DFT results

Task: estimate the DFT (r2SCAN) result for K2AuOH (P21/m).
Answer: E_above_hull 30 meV per atom, E_coh 3.03 eV per atom, density 4.19 g/cc and formation enthalpy with spin-orbit coupling -0.942 eV per atom

Q: What does r2SCAN+rVV10 give for Al2SnOBr6 (P2_1/c)?
A: The E_above_hull is 1 meV per atom, the E_coh is 3.75 eV per atom, the density is 3.71 g/cc and the formation enthalpy with spin-orbit coupling is -1.475 eV per atom.

Task: estimate the r2SCAN+rVV10 result for Ca3Ce2ThAs6 (C2/m).
Answer: E_above_hull 1 meV per atom, E_coh 4.88 eV per atom, density 5.63 g/cc and formation enthalpy with spin-orbit coupling -1.544 eV per atom

Q: What does r2SCAN+rVV10 give for Cs2LiAcBr6 (P2_1/c)?
A: The E_above_hull is 42 meV per atom, the E_coh is 3.70 eV per atom, the density is 4.46 g/cc and the formation enthalpy with spin-orbit coupling is -2.106 eV per atom.

Task: estimate the DFT (r2SCAN) result for Pr2RhNpO8 (P-1) (remark: 4f levels left out).
Answer: E_above_hull 4 meV per atom, density 7.06 g/cc and non-4f contribution to the total magnetic moment 0.00 μB per formula unit

Task: estimate the r2SCAN+U result for CuV2O6 (C2/c).
Answer: E_above_hull 7 meV per atom and density 3.67 g/cc

Q: What does DFT (r2SCAN) give for NaYZn2F8 (I422)?
A: The E_above_hull is 52 meV per atom, the E_coh is 4.51 eV per atom and the density is 4.45 g/cc.

Q: What does r2SCAN+rVV10 give for Tl3YSc2Te6 (C2/m)?
A: The E_above_hull is 5 meV per atom, the E_coh is 4.03 eV per atom, the density is 6.71 g/cc and the formation enthalpy with spin-orbit coupling is -1.090 eV per atom.

Task: estimate the r2SCAN+rVV10 result for Na3LaCe2S6 (C2/m).
Answer: E_above_hull 0.0 meV per atom, E_coh 4.99 eV per atom and density 3.82 g/cc

Q: What does r2SCAN+rVV10 give for RbLuS2 (R-3m)?
A: The E_above_hull is 0.0 meV per atom, the E_coh is 5.02 eV per atom and the density is 5.25 g/cc.

Task: estimate the r2SCAN+rVV10 result for InAlSb2 (P-4m2).
Answer: E_above_hull 8 meV per atom, E_coh 3.21 eV per atom, density 5.04 g/cc and formation enthalpy with spin-orbit coupling -0.213 eV per atom

Q: What does r2SCAN+rVV10 give for CsKBa2I6 (R3)?
A: The E_above_hull is 91 meV per atom, the E_coh is 3.37 eV per atom, the density is 3.74 g/cc and the formation enthalpy with spin-orbit coupling is -1.863 eV per atom.

Q: What does DFT (r2SCAN) give for beta-Cu2V2O7 (C2/c)?
A: The E_above_hull is 0.0 meV per atom, the E_coh is 5.25 eV per atom and the density is 3.87 g/cc.
As measured, it has a density of 3.869 g/cm³ (β (ziesite), calculated from X-ray cell).

Task: estimate the r2SCAN+rVV10 result for TlDyCdCl6 (P-31c) (remark: 4f levels left out).
Answer: E_above_hull 39 meV per atom, density 4.23 g/cc and formation enthalpy with spin-orbit coupling -1.918 eV per atom

Task: estimate the DFT (r2SCAN) result for Tl3BiNp2O9 (P-3m1).
Answer: E_above_hull 34 meV per atom, E_coh 4.95 eV per atom, density 9.79 g/cc and formation enthalpy with spin-orbit coupling -2.053 eV per atom

Task: estimate the DFT (r2SCAN) result for PbAc2MgO6 (P2_1/c).
Answer: E_above_hull 0.0 meV per atom, E_coh 5.63 eV per atom, density 9.08 g/cc and formation enthalpy with spin-orbit coupling -2.743 eV per atom

Q: What does DFT (r2SCAN) give for Lu6SeO12 (R-3)?
A: The E_above_hull is 0.0 meV per atom, the E_coh is 6.51 eV per atom and the density is 9.29 g/cc.

Task: estimate the r2SCAN+rVV10 result for KBiCl4 (C2/c).
Answer: E_above_hull 54 meV per atom, E_coh 3.03 eV per atom, density 3.24 g/cc and formation enthalpy with spin-orbit coupling -1.507 eV per atom

Task: estimate the r2SCAN+rVV10 result for Fr6RaCl8 (Fm-3m).
Answer: E_above_hull 77 meV per atom, density 4.35 g/cc and formation enthalpy with spin-orbit coupling -2.330 eV per atom

Q: What does r2SCAN+rVV10 give for BaCd2Sb2 (P-3m1)?
A: The E_above_hull is 0.0 meV per atom, the E_coh is 2.78 eV per atom, the density is 6.26 g/cc and the formation enthalpy with spin-orbit coupling is -0.683 eV per atom.

Task: estimate the r2SCAN+rVV10 result for Fr2UTe4 (I4/mmm).
Answer: E_above_hull 102 meV per atom, density 5.97 g/cc and formation enthalpy with spin-orbit coupling -0.969 eV per atom

Task: estimate the r2SCAN+rVV10 result for Cs2Gd2SeS3 (P3m1).
Answer: E_above_hull 3 meV per atom, E_coh 4.86 eV per atom and density 5.23 g/cc

Task: estimate the r2SCAN+rVV10 result for CsYFeS3 (P2_1/m).
Answer: E_above_hull 31 meV per atom, E_coh 4.84 eV per atom and density 3.74 g/cc

Q: What does r2SCAN+rVV10 give for FrRb2PtO2 (Pnnm)?
A: The E_above_hull is 2 meV per atom, the density is 6.49 g/cc and the formation enthalpy with spin-orbit coupling is -1.054 eV per atom.